Simulation summary

Formula & Space group & Case & Theory & Remark & Result & measured \\
\hline
ZnAgSb & F-43m & - & PET-OMAD-S (machine-learned potential) & - & ΔE_f 0.09 eV per atom & - \\
Si with 10% Ge, doped with 10^19.9 cm⁻³ Al, grown at 900 °C & - & - & HSE (25% exact exchange in Si, 33% in Ge) defect energies in mass action & - & log₁₀(p/cm⁻³) 19.90; thermodynamic supersaturation 0.285 eV & - \\
MoTaN₂ & No. 187 & - & PBEsol & without LO-TO splitting & top zone-centre optical mode 588 cm-1 & - \\
AlGa₂As₃ & No. 8 & lattice fixed to that of Ga₂AlP₃ & HSE06@PBE & - & computed band gap 1.83 eV & - \\
Al₃Rh & No. 221 & - & WC & doubtful & mean magnitude of the group velocity on the Fermi surface 5.976 10⁵ m/s & - \\
InS & No. 160 & free-standing 2D crystal, 4-layer slab & PET-MAD-S 1.6+D3(BJ) (machine-learned potential) & - & energy of cleavage 0.33 J m⁻² & - \\
AlYBN₃ & No. 156 & lattice fixed to that of InAlBN₃ & MS2 & - & computed E_g^dir 2.536 eV & - \\
rock-salt CsI & - & - & PBEsol & - & mass per unit volume 3.860 g/cc; average nearest-neighbor distance ⟨d_NN⟩ 3.823 Å; lattice constant a 7.646 Å; Cs-site bond length averaged over the 6 nearest neighbours 3.823 Å & a = 7.66 Å (β, rock-salt); CsI (CsCl type, Pm-3m): density = 4.51 g/cm³ \\